Task: estimate the DFT (r2SCAN) result for tetragonal Sr2LaAu2 in #127.
Answer: colour CIELAB (L*) 82, colour CIELAB (a*) -3, colour CIELAB (b*) 4 and colour CIELAB (C*) 5

Task: estimate the r²SCAN+rVV10 result for the (001) face of monoclinic CsPa3O2N4 in #12 (remark: may be polar).
Answer: surface energy 0.9 J/m²